## R-3m RbTbS2(10-14) on Fm-3m Mg2Si(111)
r²SCAN+rVV10 with HSE06 band edges results
remark: 4f levels left out
ΔEv (RbTbS₂ relative to Mg₂Si): -2.47 eV
ΔEc (RbTbS₂ relative to Mg₂Si): 0.113 eV

## orthorhombic Au₂Cl₃ [Fdd2]
r²SCAN+rVV10 results
net magnetic moment μ: 0.00 μB/atom

## orthorhombic Sr₄ZnGa₃ [Pmm2]
r2SCAN results
E_above_hull: 33 meV atom⁻¹
cohesive energy: 2.55 eV atom⁻¹
mass per unit volume: 4.16 g/cc

## tetragonal americium arsenate [I4₁/a], at 600 K
r2SCAN results
frequency at 50% cumulative lattice thermal conductivity: 51 cm⁻¹
frequency at 90% cumulative lattice thermal conductivity: 217 cm⁻¹

## trigonal Li₂Fe₃Al₃Zr₂Ti₂O₁₈ [P321]
r2SCAN results
calculated band-gap energy: 1.40 eV

## monoclinic FeNi₃Ge [C2/c]
r2SCAN results
intraband plasma frequency: 4.67 eV
root mean square (RMS) electron velocity on the Fermi surface: 4.48 ×10⁵ m/s
product of resistivity and mean free path: 12.9 ×10⁻¹⁶ Ω m²
smallest principal plasma frequency: 3.76 eV
maximum plasma energy ħω_p: 5.40 eV
electrical resistivity times electron mean free path (ρ·λ) for transport along the best axis: 10.2 ×10⁻¹⁶ Ω m²

## ScTiW [Imma]
HISS results
calculated band-gap energy: 0.00 eV

## tetragonal Ba₂Ir₃InSn₄ [P4̄m2]
r2SCAN results
spectral width of the indefinite-permittivity range: 0.00 eV
⟨ε2^inter⟩ (800–2500 nm): 31

## orthorhombic Hf₂O [Pnnm]
r2SCAN results
volume per atom: 15.2 A^3/atom

## LiSi2N3 [Cmc21], Pr on Li's site
r²SCAN with HSE06 band edges results
zero-phonon line for hole capture in charge state +1: 3.92 eV
relaxation energy for hole capture in charge state +1: 0.75 eV
average phonon energy for hole capture in charge state +1: 82 meV
lower-bound Huang-Rhys factor for capture of a hole by the defect with charge +1: 9.2
classical nonradiative hole-trapping barrier (defect charge +1 before capture): 3.34 eV
peak photon energy emitted if hole capture by the +1 charge state is radiative: 3.17 eV

## trigonal Co₂Ni [P3̄m1], double counting: fixed, bands: pbesol, kelvin: 600
PBEsol+DMFT at 600 K with a fixed double counting results
magnetic-ion contribution to the states at the poorer edge of the DMFT gap (0 if there is no gap or a wide band sets it): 0.00 %
mean persistent Co moment (DMFT): 1.22 μB

## CsNi10Ge6 [P4/mmm]
r2SCAN results
elastic shear modulus: 21 GPa
E: 53 GPa

## trigonal dizirconium carbide [P3̄m1], substitutional Ti impurity at the Zr site, 12.5% Ti
HSE06 results
D(E) averaged from about 0.4 eV below to about 0.4 eV above EF: 0.524 states/eV per atom

## AlN (0001)A [P6₃mc]/WS₂ (0001) [P6₃/mmc]
r²SCAN+rVV10 results
work of separation per unit area: 0.725 J/m2
shortest interatomic distance across the interface: 2.57 Å
interfacial dipole shift: 0.242 eV

## alpha-Y₂TiO₅, substitutional Al impurity at the Ti site
r²SCAN with HSE06 band edges results
acceptor ionization energy (-1/0): 1.27 eV
trap depth Ec − Et (-1/0): 3.92 eV

## tetragonal Mn₂AlGe [I4mm], on the lattice of Mn2GaGe
PET-OMat-S (machine-learned potential) results
lowest optical-branch frequency at the BZ center (negative for an imaginary mode): 105.1 cm⁻¹

## Lu2Co3B6 [Cmmm]
r2SCAN results
net magnetic moment μ: 0.00 μB/atom

## cubic AgCr₄NiS₈ [F4̄3m]
PET-OMat-S (machine-learned potential) results
GH: 32.81 GPa
isotropic Young's modulus in the Voigt–Reuss–Hill (VRH) scheme: 85.64 GPa
elastic constant C11: 119.9 GPa
elastic constant C12: 49.95 GPa
elastic constant C44: 31.45 GPa
Hill-averaged Poisson ratio: 0.305

## trigonal HgMg₅S₃Se₃ [P3m1]
PBEsol results
remark: without LO-TO splitting
ω_max(Γ): 378 cm⁻¹

## rhombohedral GaSb₃(PO₄)₆ [R3], at 600 K
r2SCAN results
wavenumber below which modes carry 50% of the heat in a polycrystal with 100 nm grains: 59 cm⁻¹
wavenumber below which modes carry 90% of the heat in a polycrystal with 100 nm grains: 256 cm⁻¹

## tetragonal ThAgPO [P4/nmm]
r2SCAN results
average phonon frequency of the Th atoms: 110 cm⁻¹
average phonon frequency of the Ag atoms: 101 cm⁻¹
average phonon frequency of the P atoms: 241 cm⁻¹
average phonon frequency of the O atoms: 372 cm⁻¹

## rhombohedral NiFe₃Sb₂(PO₄)₆ [R3], 121Sb Mössbauer resonance
r2SCAN results
mean isomer shift δ with respect to InSb: -8.53 mm/s

## tetragonal CaCuGe₃ [I4mm]
r2SCAN results
closest Cu–Ge contact distance: 2.37 Å
closest Ca–Ge contact distance: 3.25 Å

## orthorhombic Ag₂AuCu₅ [Amm2]
v2-sregTM results
589 nm reflectivity: 71.85 %
refractive index at a wavelength of 589 nm: 1.087
extinction coefficient at 589 nm: 3.330
refractive index at a wavelength of 193 nm: 1.175
extinction coefficient at 193 nm: 1.452